Formula  Symmetry  Method  Result
NbScS<sub>4</sub>  I-4  PBE+D3(BJ)  conventional cell volume 309.7 Å³; number of atoms in the cell 12
NbTaCN  Cm  PBE  unit cell volume (8 atoms) 89.66 Å³; volume per atom 11.21 Å³
YC<sub>12</sub>  Fm-3m  PET-MAD-S 1.6 (machine-learned potential)  volume of the unit cell (52 atoms) 360.7 Å³
Sn<sub>3</sub>Ni<sub>7</sub>  C2/m  PBEsol  cell volume V 260.9 Å³; number of formula units Z 2
Ba2Ag3C8  R-3m  r2SCAN+rVV10  unit cell volume (hexagonal axes) 668.5 Å³; number of formula units Z 3; volume per atom 17.14 Å³
AlGaTe<sub>2</sub>  P-6m2  HSE06  volume of the unit cell 269.2 Å³; number of atoms in the cell 8
indium mononitride  P6<sub>3</sub>/mmc  r2SCAN  conventional cell volume (Z = 2) 52.10 Å³
Ni<sub>12</sub>Co<sub>2</sub>TiZr  I4/mmm  PET-OMat-S (machine-learned potential)  cell volume 372.3 Å³; number of atoms in the cell 32
In7P6As  R3m  PET-OMat-S (machine-learned potential)  conventional cell volume (hexagonal axes, Z = 3) 1129 Å³
CrZrMg<sub>2</sub>N<sub>4</sub>  P2/m  PET-OMat-S (machine-learned potential)  cell volume 83.56 Å³; number of formula units Z 1
Ga<sub>2</sub>CdZnCu<sub>2</sub>S<sub>6</sub>  P1  HSEsol  cell volume (12 atoms) 233.3 Å³
Ba<sub>2</sub>GeS<sub>3</sub>F<sub>2</sub>  Pnma  r2SCAN  conventional cell volume (Z = 4) 737.3 Å³
Li4GeO4  P-1  rigid-ion Morse (force field)  unit-cell volume 184.8 Å³; number of formula units Z 2
LaFe2Ni3  Cmmm  r2SCAN  unit cell volume (Z = 2) 179.3 Å³
Ag3O  P-31m  AM05  volume of the unit cell 118.2 Å³; number of atoms in the cell 8
PdMgSc<sub>2</sub>  P4/mmm  r2SCAN  unit cell volume 79.08 Å³; number of atoms in the cell 4
Fe<sub>4</sub>LaP<sub>12</sub>  Im-3  r2SCAN  volume of the conventional unit cell 475.3 Å³; number of formula units Z 2
LiMnFeCl6  Pnn2  r2SCAN+U  cell volume V (18 atoms) 381.6 Å³
MoMgN<sub>2</sub>  P6<sub>3</sub>/mmc  PBEsol+U  conventional cell volume (Z = 2) 76.43 Å³; volume per atom 9.553 Å³
CsCl-type MoTa  -  r2SCAN  unit-cell volume 33.35 Å³; number of formula units Z 1; volume per atom 16.67 Å³
TiCa<sub>2</sub>O<sub>3</sub>F<sub>2</sub>  P4/nmm  PBEsol  unit cell volume 202.2 Å³; number of formula units Z 2
VRb<sub>3</sub>O<sub>2</sub>S<sub>2</sub>  Fmm2  r2SCAN+rVV10  unit cell volume 834.6 Å³; number of atoms in the cell 32
Be<sub>4</sub>SeS<sub>3</sub>  P-43m  r2SCAN+rVV10  unit cell volume 119.9 Å³; number of atoms in the cell 8
silver indium ditelluride  R3m  PET-MAD-S 1.6 (machine-learned potential)  unit cell volume (hexagonal axes) 409.5 Å³; number of formula units Z 3; volume per atom 34.12 Å³
Mg<sub>2</sub>Ba<sub>2</sub>SeS<sub>3</sub>  Pmm2  PBEsol  conventional cell volume 203.4 Å³; number of formula units Z 1
ZnCdMg<sub>2</sub>Se<sub>4</sub>  Cm  MACE-MPA-0 (machine-learned potential)  unit cell volume (16 atoms) 432.8 Å³
SnGe<sub>2</sub>SeTe<sub>2</sub>  Cm  PET-OMat-S (machine-learned potential)  cell volume (12 atoms) 344.2 Å³
Rh<sub>3</sub>Hf  Pm-3m  PBEsol  unit cell volume (4 atoms) 58.80 Å³
Hg<sub>6</sub>Mg<sub>2</sub>Sr  Immm  PBEsol  conventional cell volume 428.9 Å³; number of atoms in the cell 18
HfY<sub>3</sub>N<sub>4</sub>  Pm-3m  r2SCAN  cell volume (Z = 1) 109.7 Å³
Sn4HgSe5  I4/mmm  GAM  conventional cell volume 605.4 Å³; number of formula units Z 2
MnTiAs  P-62m  r2SCAN  unit-cell volume (9 atoms) 132.1 Å³